Calculated properties

r2SCAN+rVV10 predicts that C6H11Cl3O2 (P2_1) has an energy above hull of 160 meV/atom, a cohesive energy of 4.10 eV/atom and a density of 1.67 g/cm³.

r2SCAN+rVV10 predicts that CdSn2O2IBr (Cm) has an energy above hull of 81 meV/atom, a cohesive energy of 3.55 eV/atom, a density of 5.89 g/cm³ and a formation energy with spin-orbit coupling of -1.121 eV/atom.

r2SCAN+rVV10 predicts that NaZn2InTe4 (I-42m) has an energy above hull of 59 meV/atom, a cohesive energy of 2.72 eV/atom, a density of 4.99 g/cm³ and a formation energy with spin-orbit coupling of -0.567 eV/atom.

r2SCAN+rVV10 predicts that Li2TeO3 (C2/c) has an energy above hull of 0.0 meV/atom, a cohesive energy of 4.18 eV/atom, a density of 3.99 g/cm³ and a formation energy with spin-orbit coupling of -1.793 eV/atom.

r2SCAN predicts that Cs3TlF6 (I4/mmm) has an energy above hull of 66 meV/atom, a cohesive energy of 3.52 eV/atom, a density of 4.87 g/cm³ and a formation energy with spin-orbit coupling of -2.571 eV/atom.

r2SCAN predicts that BaLaAu (Cmcm) has an energy above hull of 101 meV/atom, a cohesive energy of 3.63 eV/atom, a density of 7.56 g/cm³ and a formation energy with spin-orbit coupling of -0.505 eV/atom.

r2SCAN+rVV10 gives Tl2OsBr4F2 (C2/m) an energy above hull of 23 meV/atom, a cohesive energy of 3.39 eV/atom, a density of 6.98 g/cm³ and a formation energy with spin-orbit coupling of -1.020 eV/atom.

r2SCAN+rVV10 predicts that SrTeSe3 (Pnma) has an energy above hull of 63 meV/atom, a cohesive energy of 3.44 eV/atom, a density of 5.09 g/cm³ and a formation energy with spin-orbit coupling of -0.924 eV/atom.

r2SCAN+rVV10 gives Fr2K5O2Cl3 (I4/mmm) an energy above hull of 14 meV/atom, a density of 3.59 g/cm³ and a formation energy with spin-orbit coupling of -1.731 eV/atom.

r2SCAN+rVV10 gives Cs3ICl6 (Pbam) an energy above hull of 35 meV/atom, a cohesive energy of 2.73 eV/atom, a density of 3.46 g/cm³ and a formation energy with spin-orbit coupling of -1.563 eV/atom.

r2SCAN gives Li2CdZrF8 (I-4) an energy above hull of 0.0 meV/atom, a cohesive energy of 4.82 eV/atom and a density of 4.52 g/cm³.

r2SCAN predicts that Na2InAlF6 (R3) has an energy above hull of 72 meV/atom, a cohesive energy of 4.43 eV/atom and a density of 3.49 g/cm³.

r2SCAN+rVV10 predicts that Sr5P8 (C2/m) has an energy above hull of 5 meV/atom, a cohesive energy of 4.00 eV/atom and a density of 3.42 g/cm³.

r2SCAN+rVV10 gives Cs2Au2ZrTe4 (C222) an energy above hull of 0.0 meV/atom, a cohesive energy of 3.70 eV/atom, a density of 6.66 g/cm³ and a formation energy with spin-orbit coupling of -0.893 eV/atom.

r2SCAN+rVV10 gives K2YUTe4 (P2/m) an energy above hull of 3 meV/atom, a cohesive energy of 4.23 eV/atom and a density of 5.27 g/cm³.

r2SCAN+rVV10 gives CeBiCl6 (C2/m) an energy above hull of 88 meV/atom, a cohesive energy of 3.75 eV/atom, a density of 3.81 g/cm³ and a formation energy with spin-orbit coupling of -1.848 eV/atom.

r2SCAN+U gives TlMnIn2O6 (P1) an energy above hull of 69 meV/atom, a density of 7.73 g/cm³ and a formation energy with spin-orbit coupling of -1.625 eV/atom.

r2SCAN+U predicts that LiCuCo3O8 (C2/m) (remark: One compound that might be among its lowest competing phases, Cu5Co19O32 (structure by analogy, space group R3m, with 56 atoms in its primitive cell), went uncalculated, so the energy above the hull may be too low) has an energy above hull of 137 meV/atom.

r2SCAN predicts that KCa2(HPO4)(H2PO4)3·2H2O (P1) has an energy above hull of 1 meV/atom, a cohesive energy of 4.63 eV/atom and a density of 2.37 g/cm³.

r2SCAN gives SrSbO3 (P2_1/c) an energy above hull of 128 meV/atom, a cohesive energy of 4.77 eV/atom, a density of 5.97 g/cm³ and a formation energy with spin-orbit coupling of -2.187 eV/atom.

r2SCAN predicts that BiNiIO6 (P-31c) has an energy above hull of 0.0 meV/atom, a cohesive energy of 3.65 eV/atom, a density of 7.03 g/cm³ and a formation energy with spin-orbit coupling of -0.776 eV/atom.

r2SCAN predicts that AgCuGeSe3 (Cc) has an energy above hull of 20 meV/atom, a cohesive energy of 3.30 eV/atom and a density of 5.66 g/cm³.

r2SCAN+rVV10 predicts that BSeF (P3m1) has an energy above hull of 29 meV/atom, a cohesive energy of 4.72 eV/atom and a density of 3.81 g/cm³.

r2SCAN predicts that TlSc(SO4)2 (C2/m) has an energy above hull of 0.0 meV/atom, a cohesive energy of 4.91 eV/atom, a density of 3.91 g/cm³ and a formation energy with spin-orbit coupling of -1.994 eV/atom.

r2SCAN+rVV10 predicts that PbAtF (P4/nmm) has an energy above hull of 1 meV/atom, a density of 8.68 g/cm³ and a formation energy with spin-orbit coupling of -1.433 eV/atom.

r2SCAN+rVV10 gives LiAg2IBr6 (P1) an energy above hull of 66 meV/atom, a cohesive energy of 2.31 eV/atom, a density of 4.79 g/cm³ and a formation energy with spin-orbit coupling of -0.482 eV/atom.

r2SCAN+U+rVV10 gives Rb2CuVI6 (C2) an energy above hull of 52 meV/atom, a density of 4.79 g/cm³ and a formation energy with spin-orbit coupling of -0.908 eV/atom.

r2SCAN+rVV10 gives LiAgIn2Te4 (I-42m) an energy above hull of 8 meV/atom, a cohesive energy of 3.04 eV/atom, a density of 5.41 g/cm³ and a formation energy with spin-orbit coupling of -0.522 eV/atom.

r2SCAN+U predicts that Mg30CoHfO32 (P4/mmm) has an energy above hull of 92 meV/atom, a density of 4.06 g/cm³ and a formation energy with spin-orbit coupling of -2.947 eV/atom.

r2SCAN predicts that Ca2LaZn (I4/mmm) has an energy above hull of 5 meV/atom, a cohesive energy of 2.55 eV/atom and a density of 3.48 g/cm³.

r2SCAN predicts that Pr3NS3 (Pnma) (remark: 4f levels left out) has an energy above hull of 0.0 meV/atom and a density of 5.30 g/cm³.

r2SCAN+rVV10 predicts that C12H8CdI2N4O (P2_1) has an energy above hull of 259 meV/atom, a cohesive energy of 4.98 eV/atom, a density of 2.49 g/cm³ and a formation energy with spin-orbit coupling of -0.072 eV/atom.